formula	space group	case	theory	remark	result
HfZrO4	Pc	scandium at the hafnium position paired with yttrium at the hafnium position (ScHf–YHf), ordered arrangement of the alloy atoms	DFT (r2SCAN)	the host may rearrange around Sc_Hf–Y_Hf(+2); the host may rearrange around Sc_Hf(+1); the host may rearrange around Y_Hf(+1)	E_bind for Sc_Hf[+1] + Y_Hf[+1] -> (Sc_Hf–Y_Hf)[+2] (energy cost of separating the pair) 0.11 eV
ferroelectric orthorhombic HfO2	-	silicon at the hafnium position paired with an oxygen interstitial (Si_Hf–O_i)	hybrid DFT (HSE06)	the host may rearrange around O_i(+2)	E_bind for Fermi level at the host's own trapped hole's level (energy cost of separating the pair) 0.71 eV
alpha-Al2O3	R-3c	Ca on Al's site next to N on O's site	DFT (r2SCAN)	Ca_Al–N_O(+5) may not be converged	E_bind for Ca_Al[+2] + N_O[+3] -> (Ca_Al–N_O)[+5] (energy cost of separating the pair) 1.25 eV
beta-Ga2O3	C2/m	sulfur at the oxygen position paired with hydrogen at an interstitial site (S_O–H_i)	PBE0	-	E_bind for S_O[+2] + H_i[+1] -> (S_O–H_i)[+3] (energy cost of separating the pair) -0.52 eV; E_bind for S_O[0] + H_i[+1] -> (S_O–H_i)[+1] (energy cost of separating the pair) 0.01 eV